Calculated properties

We ran r²SCAN+rVV10 on Ba1 P2 Sr1 Zn1 (No. 36) (temp. 300 K) and found that its lattice thermal conductivity κL in the a direction is 2.4 W/m·K, its lattice thermal conductivity along the b axis is 1.1 W/m·K and its lattice thermal conductivity along the c axis is 1.5 W/m·K.
We ran MACE-MPA-0 (machine-learned potential) on Mg2 P4 Si1 Sn1 (No. 82) and found that its average volume per atom is 23 Å³ per atom.
When Mn2B (I4/mcm) is calculated with PBEsol+DMFT, the highest long-lived on-site d-electron moment in the paramagnetic (PM) phase is 0.350 μB and the maximum short-time (τ = 0) d-shell moment is 1.972 μB.
We ran LDA on C18H10F2N2 (P21/c) and found that its calculated energy band gap is 2.0 eV.
We ran r²SCAN+rVV10 on linarite (PbCu(SO₄)(OH)₂) and found that its valence-band effective DOS at 300 K is 1.4e+20 cm⁻³, its energy separation to the next valence band of the same spin is 0.38 eV and its magnitude of the VBM offset between spin channels is 0.59 eV.
We ran r2SCAN on SrYNi2As2 (P-3m1) and found that its principal EFG component Vzz at the Ni site is 2.55 ×10²¹ V/m², its electric field gradient asymmetry η at the nickel nucleus is 0.00, its Ni quadrupolar coupling magnitude is 9.97 MHz, its highest zero-field quadrupole resonance frequency of the Ni nuclei is 4.99 MHz, its principal EFG component Vzz at the As site is -2.33 ×10²¹ V/m² and its electric field gradient asymmetry η at the arsenic nucleus is 0.00.
We ran r2SCAN on Ag2 Cd1 Se4 Si1 (No. 121) and found that its lowest optical phonon frequency at Γ (imaginary shown as negative) is 27.37 cm^-1.
We ran r2SCAN on Al3 Ca3 O14 Sb1 Si2 (No. 150) (remark: signs depend on the cell's orientation) and found that its linear EO (Pockels) coefficient r11 is 1.25 pm/V and its linear EO (Pockels) coefficient r41 is 0.32 pm/V.
We ran HSE06 on a MnP-type tungsten phosphide(110) slab (No. 62) (8.4-Å-thick slab) and found that its electron work function is 4.7 eV.
We ran PBEsol on Pd8 Se1 Te1 (No. 5) ((001) in-plane biaxial strain of +2%) and found that its average volume per atom is 16 Å³ per atom.
When wurtzite boron phosphide is calculated with r2SCAN (remark: signs depend on the cell's orientation), the electronic part of the linear electro-optic coefficient r13 is -0.25 pm/V, the electronic part of the linear electro-optic coefficient r51 is -0.24 pm/V and the electronic part of the linear electro-optic coefficient r33 is 0.25 pm/V.
When C₁₆H₁₄ClNO₄ (No. 2) is calculated with r²SCAN+rVV10, the DOS effective mass md* of the conduction band is 8.2 m0, the Nc at 300 K is 5.9e+20 cm⁻³, the energy offset of the second conduction band from the first is 0.22 eV, the mh* is 17 m0, the hole density-of-states effective mass is 12 m0 and the valence-band effective DOS at 300 K is 1e+21 cm⁻³.
When beta-silicon triboride is calculated with r2SCAN, the phonon free energy at 50 K is 114 meV atom⁻¹, the phonon free energy at 100 K is 114 meV atom⁻¹, the phonon free energy at 200 K is 111 meV atom⁻¹, the phonon free energy at 298 K is 104 meV atom⁻¹, the phonon free energy at 600 K is 58 meV atom⁻¹ and the phonon free energy at 1000 K is -53 meV atom⁻¹.
When Ho1 Na1 Se2 (No. 166) (temp. 300 K) is calculated with r²SCAN+rVV10, the 100 × F_cubic/F_harmonic at classical thermal displacements is 21, the 4ph percentage of the scattering rate of heat-carrying modes is 12 and the percentage contribution of tunneling to thermal conductivity is 3.
When LaY2GaC (P4/mmm) is calculated with r2SCAN, the C11 is 165 GPa, the C12 is 40.1 GPa, the C13 is 24.5 GPa, the C33 is 140 GPa, the C44 is 44.9 GPa and the C66 is 61.2 GPa.
We ran r2SCAN on Ag4 Ba3 In4 (No. 12) and found that its absorptive part of the interband relative permittivity at 0.5 eV is 48, its absorptive part of the interband relative permittivity at 0.75 eV is 44, its absorptive part of the interband relative permittivity at 1 eV is 33, its absorptive part of the interband relative permittivity at 1.25 eV is 27, its absorptive part of the interband relative permittivity at 1.5 eV is 20 and its absorptive part of the interband relative permittivity at 2 eV is 9.0.
When half-Heusler ScRhTe ((001) in-plane biaxial strain of +2.25%) is calculated with TPSSh, the calculated energy band gap is 0.8 eV.
When Cl6 Co1 Cs1 Y1 (No. 5) is calculated with r²SCAN+U+rVV10, the principal EFG component Vzz at the Cs site is -6.56 ×10²¹ V/m², the electric field gradient asymmetry η at the cesium nucleus is 0.01, the Cs quadrupolar coupling magnitude is 0.544 MHz, the highest zero-field quadrupole resonance frequency of the Cs nuclei is 0.117 MHz, the principal EFG component Vzz at the Y site is 1.36 ×10²¹ V/m² and the electric field gradient asymmetry η at the yttrium nucleus is 0.35.
We ran r²SCAN+rVV10 on tetragonal NbAs(001) on tetragonal BaTiO₃(100) and found that its closest atomic contact across the interface is 2.11 angstrom.
We ran r²SCAN with HSE06 band edges on interstitial calcium (Caᵢ) in Al14 Ca11 O32 (No. 5) (at the allowed chemical potentials that minimize its formation energy) (remark: further charges may be stable; Its formation energy is below zero at every Fermi level, so either the crystal takes up this defect in bulk, or a competing phase that would limit it isn't listed) and found that its energy of formation for net charge +2 with the electron chemical potential at the VBM is -9.41 eV, its energy of formation for net charge +1 with the electron chemical potential at the VBM is -5.14 eV and its energy of formation for net charge 0 with the electron chemical potential at the VBM is -0.35 eV.
When C5 Ta2 Zr4 (No. 12) is calculated with r2SCAN, the density of states at the Fermi level with spin-orbit coupling is 0.25 per eV per atom and the E_coh with spin-orbit coupling is 7.78 eV per atom.
When Au6 Y1 Zr1 (No. 25) is calculated with r2SCAN, the real part of the dielectric function at 633 nm is -0.05 and the imaginary part of the dielectric function at 633 nm is 15.
We ran r2SCAN on Cs2TiP4O13 (P-1) and found that its average Cs Bader charge is 0.92 e, its average Ti Bader charge is 2.46 e, its average P Bader charge is 3.87 e and its average O Bader charge is -1.52 e.
We ran r2SCAN on Ba5 Li1 Nb4 O15 (No. 166) and found that its G is 70.9 GPa, its elastic modulus is 180 GPa, its Poisson coefficient is 0.27, its ρ is 6.23 g/cm^3, its bulk modulus B is 132 GPa and its universal elastic anisotropy index is 0.27.